{"formula": "cubic PtGaSi (platinum gallium silicide)", "sg": "F-43m, No. 216", "xc": "r2SCAN meta-GGA", "cell volume V [Å³]": 199.7, "number of atoms in the cell": 12, "volume per atom [Å³]": 16.64}
{"formula": "orthorhombic Ta2NbHfN4 (tantalum niobium hafnium nitride)", "sg": "Pmm2, No. 25", "xc": "TM", "cell volume V [Å³]": 88.10, "number of atoms in the cell": 8}
{"formula": "tetragonal CaMgAg5 intermetallic", "sg": "I-4m2, No. 119", "xc": "r2SCAN meta-GGA", "cell volume V [Å³]": 276.8, "number of atoms in the cell": 14}
{"formula": "hexagonal Hf4AgZnN2 (hafnium silver zinc nitride)", "sg": "P-6m2, No. 187", "xc": "HISS+SOC", "cell volume V (Z = 1) [Å³]": 126.9, "volume per atom [Å³]": 15.86}
{"formula": "rhombohedral lead monosulfide", "sg": "R3m, No. 160", "xc": "HSE06 hybrid DFT", "cell volume V (hexagonal axes, Z = 9) [Å³]": 577.5}
{"formula": "monoclinic V(OH)2", "sg": "C2/m, No. 12", "xc": "r2SCAN+rVV10", "cell volume V [Å³]": 80.30, "number of atoms in the cell": 10}
{"formula": "monoclinic YLuCu2Te4 (yttrium lutetium copper telluride)", "sg": "P2/m, No. 10", "xc": "AM05", "cell volume V (Z = 1) [Å³]": 213.0}
{"formula": "orthorhombic magnesium molybdate", "sg": "Cmcm, No. 63", "xc": "DFT (PBEsol)", "cell volume V [Å³]": 314.0, "number of formula units Z": 4}
{"formula": "trigonal Al8NAs4Sb3", "sg": "P3m1, No. 156", "xc": "DFT (PBEsol)", "cell volume V [Å³]": 375.8, "number of atoms in the cell": 16}
{"formula": "rhombohedral CsPd2Ti4Te8 (cesium palladium titanium telluride)", "sg": "R-3m, No. 166", "xc": "r2SCAN+rVV10", "cell volume V (hexagonal axes) [Å³]": 2519, "number of formula units Z": 6, "volume per atom [Å³]": 27.99}
{"formula": "cubic La2Te2O7", "sg": "Fd-3m, No. 227", "xc": "r2SCAN+rVV10", "cell volume V [Å³]": 1329, "number of formula units Z": 8}
{"formula": "tetragonal Ta2P (tantalum phosphide)", "sg": "I4/mcm, No. 140", "xc": "r2SCAN meta-GGA", "cell volume V (Z = 4) [Å³]": 185.3, "volume per atom [Å³]": 15.44}
{"formula": "Mo2Ga", "sg": "I4/mmm", "xc": "PET-MAD-S 1.6 (machine-learned potential)", "cell volume V (Z = 2) [Å³]": 91.52, "volume per atom [Å³]": 15.25}
{"formula": "Ir2NiCoAl8", "sg": "C222", "xc": "DFT (PBE)", "cell volume V [Å³]": 368.2, "number of atoms in the cell": 24, "volume per atom [Å³]": 15.34}
{"formula": "cubic In3GaP4 (indium gallium phosphide)", "sg": "P-43m, No. 215", "xc": "DFT (PBEsol)", "cell volume V [Å³]": 191.8, "number of formula units Z": 1, "volume per atom [Å³]": 23.98}
{"formula": "cubic Ti4C (titanium carbide)", "sg": "Pm-3m, No. 221", "xc": "OFR2", "cell volume V [Å³]": 74.50, "number of atoms in the cell": 5, "volume per atom [Å³]": 14.90}
{"formula": "CrRe3B2", "sg": "Cmcm", "xc": "r2SCAN meta-GGA", "cell volume V [Å³]": 264.2, "number of formula units Z": 4}
{"formula": "Ca2Ta2NiPd11", "sg": "I4/mmm", "xc": "r2SCAN meta-GGA", "cell volume V (32 atoms) [Å³]": 509.1}
{"formula": "orthorhombic Hf6AlP2 (hafnium aluminum phosphide)", "sg": "I222, No. 23", "xc": "r2SCAN+rVV10", "cell volume V (36 atoms) [Å³]": 654.8}
{"formula": "rhombohedral Y3Se2 (yttrium selenide)", "sg": "R-3m, No. 166", "xc": "DFT (PBEsol)", "cell volume V (hexagonal axes) [Å³]": 382.7, "number of atoms in the cell": 15}
{"formula": "monoclinic BaFeGaO4 (barium iron gallium oxide)", "sg": "C2, No. 5", "xc": "r2SCAN+rVV10", "cell volume V [Å³]": 441.6, "number of atoms in the cell": 28}
{"formula": "tetragonal K2NaNbSe4 (potassium sodium niobium selenide)", "sg": "I-42m, No. 121", "xc": "DFT (PBEsol)", "cell volume V (16 atoms) [Å³]": 461.9}
{"formula": "tetragonal Fe5Co2Ni intermetallic", "sg": "I4/mmm, No. 139", "xc": "PET-OMat-S (machine-learned potential)", "cell volume V (16 atoms) [Å³]": 184.3}
{"formula": "orthorhombic V2Sn intermetallic", "sg": "Cmcm, No. 63", "xc": "DFT-LDA", "cell volume V [Å³]": 179.6, "number of atoms in the cell": 12}